Simulation summary

r²SCAN gives Ag1 Ca1 F6 Mg1 (space group P4₂nm, tetragonal) a volume of the conventional unit cell of 245.7 Å³ and a number of formula units Z of 2. LDA predicts that rocksalt LiI has a volume of the conventional unit cell of 195.6 Å³ and a number of atoms in the cell of 8. r2SCAN+rVV10 predicts that Ce1 I1 Ir1 (space group P-3m1, trigonal) has a volume of the conventional unit cell (6 atoms) of 186.0 Å³ and a volume per atom of 31.00 Å³. r²SCAN predicts that Ru1 Si1 Y1 (space group P4/nmm, tetragonal) has a volume of the conventional unit cell of 115.0 Å³, a number of formula units Z of 2 and a volume per atom of 19.17 Å³. PET-OMat-S (machine-learned potential) predicts that ZrTi3O8 (space group C222) has a volume of the conventional unit cell (24 atoms) of 298.5 Å³. PBEsol predicts that PuNi2Si2 (space group I4/mmm) has a volume of the conventional unit cell (10 atoms) of 145.4 Å³ and a volume per atom of 14.54 Å³. r²SCAN predicts that KLiBe2As2 (space group P-3m1) has a volume of the conventional unit cell of 113.0 Å³, a number of formula units Z of 1 and a volume per atom of 18.84 Å³. optB86b-vdW gives Cl5 Sb1 (space group P6₃/mmc, hexagonal) a volume of the conventional unit cell of 372.6 Å³, a number of formula units Z of 2 and a volume per atom of 31.05 Å³. r²SCAN gives Ce1 Na2 S4 Sb1 (space group P2/m, monoclinic) a volume of the conventional unit cell (8 atoms) of 191.0 Å³. r²SCAN predicts that As2 Dy1 Ni4 (space group P4₂/mnm, tetragonal) has a volume of the conventional unit cell of 193.3 Å³ and a number of formula units Z of 2. r2SCAN+U predicts that Mg2 O8 Sn3 (space group P6₃mc, hexagonal) has a volume of the conventional unit cell of 315.1 Å³ and a number of atoms in the cell of 26. r²SCAN predicts that B4 Mo3 Ti1 (space group Amm2, orthorhombic) has a volume of the conventional unit cell of 164.2 Å³, a number of atoms in the cell of 16 and a volume per atom of 10.26 Å³. EAM (force field) predicts that Au1 Ta1 (space group Pm-3m, cubic) has a volume of the conventional unit cell (Z = 1) of 36.87 Å³ and a volume per atom of 18.43 Å³. PET-OMAD-S (machine-learned potential) predicts that Mg2CdZnTe4 (space group Pmm2) has a volume of the conventional unit cell (8 atoms) of 257.2 Å³. r²SCAN predicts that Hf6 O35 S1 Sr24 (space group P1, triclinic) has a volume of the conventional unit cell (66 atoms) of 1053 Å³. GFN1-xTB (tight binding) predicts that RuO2 (space group Pa-3) has a volume of the conventional unit cell of 116.6 Å³ and a number of formula units Z of 4. PET-OMat-S (machine-learned potential) predicts that AgCrSeTe (space group R3m) has a volume of the conventional unit cell (hexagonal axes, Z = 3) of 285.7 Å³. HSE06 gives Ge3 La5 (space group P6₃/mcm, hexagonal) a volume of the conventional unit cell (Z = 2) of 490.6 Å³. PBEsol gives Sc2HfN2 (space group R-3m) a volume of the conventional unit cell (hexagonal axes, 15 atoms) of 208.0 Å³ and a volume per atom of 13.87 Å³. LDA predicts that WMoS2Te2 (space group Pm) has a volume of the conventional unit cell of 260.2 Å³ and a number of atoms in the cell of 12. r2SCAN+rVV10 gives ordered Mg₀.₅Hg₀.₂₅Cd₀.₂₅Se (space group I-42m, tetragonal) a volume of the conventional unit cell of 436.3 Å³ and a number of atoms in the cell of 16. EAM (force field) gives Co2 Cu1 Ni2 Pd1 (space group P3m1, trigonal) a volume of the conventional unit cell (12 atoms) of 143.5 Å³. PBE+U predicts that Al2 Mn2 O9 Sb2 (space group Pbam, orthorhombic) has a volume of the conventional unit cell of 385.8 Å³ and a number of formula units Z of 2. PBEsol predicts that Ir2 Ti1 V1 Y1 (space group F222, orthorhombic) (remark: doubtful: it relaxed to a cell whose proportions differ from the given one's by over 8%) has a volume of the conventional unit cell of 362.8 Å³ and a number of formula units Z of 4.